Simulation summary

non-crystalline Se0.29Te0.27S0.26Ge0.18 was studied in r2SCAN+rVV10 (remark: a learned potential made the glass; this method failed its lab check; its conductivities tend to be low), where its Allen-Feldman thermal conductivity at 300 K equals 0.136 W/(m K) and its thermal diffusivity at 300 K equals 0.109 mm²/s.

Within r2SCAN+rVV10, non-crystalline S0.5Ge0.36Te0.14 (remark: a learned potential made the glass; this method failed its lab check; its conductivities tend to be low) is found to have a Allen-Feldman thermal conductivity at 300 K of 0.180 W/(m K) and a thermal diffusivity at 300 K of 0.135 mm²/s.

non-crystalline Zr0.83W0.17Ox was studied in r2SCAN+rVV10 (remark: a learned potential made the glass; this method failed its lab check; its conductivities tend to be low), where its Allen-Feldman thermal conductivity at 300 K equals 0.907 W/(m K) and its thermal diffusivity at 300 K equals 0.378 mm²/s.

amorphous Al79Si16Ti5 oxide was studied in r2SCAN+rVV10 (remark: a learned potential made the glass; this method failed its lab check; its conductivities tend to be low), where its Allen-Feldman thermal conductivity at 300 K equals 1.36 W/(m K) and its thermal diffusivity at 300 K equals 0.574 mm²/s.